Computed values

r2SCAN+U gives Sc$_{2}$TiVO$_{6}$ (R3) (T = 600 K) a frequency below which heat is carried (50%) of 85 cm-1 and a frequency below which heat is carried (90%) of 217 cm-1.

DFT (r2SCAN) gives PdTe$_{2}$ (Pa-3) a wavelength (dip in reflectance) of 400 nm and a reflectance (dip in reflectance) of 47 %.

SevenNet-l3i5 (machine-learned potential) gives Mn$_{3}$FeGe$_{2}$F$_{12}$ (C2) (remark: without LO-TO splitting) a highest zone-center phonon of 404 cm-1.

r2SCAN + SOC predicts that AgAuSe$_{4}$ (P2/c) has a valence spin splitting of 0.00 meV, a valence spin splitting coefficient α of 0.00 eV Å, a conduction spin splitting of 0.00 meV and a conduction spin splitting coefficient α of 0.00 eV Å.

r2SCAN with HSE06 band edges predicts that wurtzstannite Cu$_{2}$ZnSnS$_{4}$ has a p type limit above valence band of 0.16 eV and a n type limit below conduction band of 0.44 eV.

DFT (r2SCAN) gives Cu4ZnSi (Cmcm) a plasma frequency of 6.72 eV, a rms Fermi velocity of 8.22 ×10⁵ m/s, a resistivity times mean free path of 9.65 ×10⁻¹⁶ Ω m², a lowest plasma frequency of 5.69 eV, a highest plasma frequency of 7.36 eV and a resistivity times mean free path along best axis of 8.29 ×10⁻¹⁶ Ω m².

r2SCAN+U+rVV10 gives LiMn$_{3}$Cl$_{8}$ (C2/m) a states at the Fermi level per eV per atom of its element (Mn 3d) of 0.57 and a states at the Fermi level per eV per atom of its element (Cl 3p) of 0.40.

r2SCAN+rVV10 shifted to the HSE06 gap gives Al$_{2}$BiAs (I-42d) a refractive index at 589 nm (across c) of 3.96 and a refractive index at 589 nm (along c) of 3.97.

r2SCAN+rVV10 gives alpha-SnSe (Pnma) (at 300 K) a frequency below which heat is carried (50%) of 39 cm-1 and a frequency below which heat is carried (90%) of 132 cm-1.

DFT (r2SCAN) gives LaMg$_{2}$H$_{7}$ (P4$_{1}$2$_{1}$2) (T = 300 K) a lattice thermal conductivity within one 100 nm grain (a) of 4.1 W/(m K), a lattice thermal conductivity within one 100 nm grain (b) of 4.1 W/(m K) and a lattice thermal conductivity within one 100 nm grain (c) of 3.5 W/(m K).

DFT (r2SCAN) predicts that Ce$_{2}$CoRu (Pmmn) has a permittivity at 633 nm (ε1) of -2.0 and a permittivity at 633 nm (ε2) of 24.

DFT (r2SCAN) predicts that trigonal K$_{3}$ErV$_{2}$O$_{8}$ has a bulk modulus of 51 GPa.

HSE06 + SOC gives monoclinic Cu$_{2}$SnS$_{3}$ a hole mass in the heaviest direction of 1.8 m_e, a hole density of states mass of 0.99 m_e and an effective density of valence states at 300 K of 2.5e+19 per cm³. Experimentally, Cu2SnS3 (phase not stated) has a hole mass of 1.8 m_e.

r2SCAN+rVV10 with HSE06 band edges gives pyrochlore-type lanthanum zirconate (110) on top of cubic sodium chloride (110) a valence offset (film less substrate) of 0.796 eV and a conduction offset (film less substrate) of -0.343 eV.

DFT (r2SCAN) gives Fe$_{4}$Ru$_{8}$Ga$_{3}$Ge (R-3m) an elastic constant (C11) of 418 GPa, an elastic constant (C12) of 160 GPa, an elastic constant (C13) of 144 GPa, an elastic constant (C33) of 418 GPa, an elastic constant (C44) of 112 GPa and an elastic constant (C14) of 28.2 GPa.

r2SCAN and r2SCAN+rVV10 gives Sr2ZnP2 (Cmc21) an electronic permittivity of 8.26, an ionic permittivity of 8.39, a refractive index of 2.87, a birefringence of 0.077, a reflectance below the gap of 0.234 and an electronic polarisability of 21.1 Å³ per formula unit.